Simulation summary

Formula	Space group	Theory	Remark	Result
Al6 Fe3 Mn1 Pt2	I4mm, tetragonal	DFT (PBEsol)	-	unit-cell volume 299.0 Å³; number of atoms in the cell 24
Nb3 Ru2 Ta3	Immm, orthorhombic	r2SCAN meta-GGA	-	cell volume (16 atoms) 269.3 Å³
Al1 Mo1 Ni2	P4/mmm, tetragonal	DFT-LDA	-	cell volume (Z = 1) 47.38 Å³
Mg3 Mo1 N4	C2/m, monoclinic	r2SCAN meta-GGA	-	cell volume 387.7 Å³; number of formula units Z 4
Pd2Si	P63/mmc	DFT-LDA	-	volume of the conventional unit cell (6 atoms) 81.63 Å³
Mo3 S8 W1	P-6m2, hexagonal	PBE+D3(BJ)	-	unit-cell volume 208.1 Å³; number of formula units Z 1
Br2 K3 Te1	P-62m, hexagonal	DFT (PBE)	-	unit cell volume (Z = 2) 488.3 Å³; volume per atom 40.69 Å³
Na3FeO4 (sodium ferrate(V))	I4/mmm, tetragonal	DFT (PBEsol)	not the ground state	conventional cell volume (16 atoms) 208.1 Å³
As1 Cu3 S3 Se1	Amm2, orthorhombic	MACE-MPA-0 (machine-learned potential)	-	volume of the conventional unit cell (32 atoms) 621.6 Å³; volume per atom 19.43 Å³
Hf1 Mo5	Cmmm, orthorhombic	r2SCAN meta-GGA	-	cell volume 196.0 Å³; number of atoms in the cell 12
BaInTaO5	C2/c	HSE06 hybrid DFT	-	unit cell volume (32 atoms) 503.2 Å³
N3 Ta1 Zn2	Imm2, orthorhombic	HSE06 hybrid DFT	-	volume of the unit cell (12 atoms) 151.7 Å³
Hf1 Nb1 P2	R3m, rhombohedral	MACE-MPA-0 (machine-learned potential)	-	unit cell volume (hexagonal axes, 12 atoms) 199.8 Å³; volume per atom 16.65 Å³
Ba1 Sb2 Tl2	P-6m2, hexagonal	r²SCAN+rVV10	-	unit cell volume (5 atoms) 185.7 Å³; volume per atom 37.13 Å³
Y4CF6	P42/nmc	r2SCAN meta-GGA	-	conventional cell volume (22 atoms) 334.4 Å³
In2 P1 Sb1	P-4m2, tetragonal	DFT (PBEsol)	-	volume of the unit cell 119.1 Å³; number of formula units Z 1
Al2 As1 In1 N2	I-4m2, tetragonal	PET-OMat-S (machine-learned potential)	-	cell volume 191.8 Å³; number of atoms in the cell 12
Mo1 Se4	P1, triclinic	r²SCAN+rVV10	-	unit cell volume 1797 Å³; number of atoms in the cell 75
LaIrAuGa2	P4/nmm	r2SCAN meta-GGA	-	unit cell volume 199.4 Å³; number of formula units Z 2
Al4 Ir6 Ta1 V1	I4/mmm, tetragonal	r2SCAN meta-GGA	-	unit cell volume (24 atoms) 333.0 Å³
Au1 Cu11 O16 Rb1 Sr3	Imm2, orthorhombic	HSE06 hybrid DFT	-	cell volume V 919.7 Å³; number of formula units Z 2
Al2 O5 Sr2	Pbam, orthorhombic	r2SCAN meta-GGA	-	cell volume V 214.7 Å³; number of atoms in the cell 18; volume per atom 11.93 Å³
GeSe2 (germanium(IV) selenide)	P42/nmc, tetragonal	HSEsol	-	unit-cell volume 152.8 Å³; number of formula units Z 2
Ag4 Ga1 Si1 V2	R-3m, rhombohedral	DFT (PBE)	-	cell volume (hexagonal axes, Z = 3) 393.3 Å³; volume per atom 16.39 Å³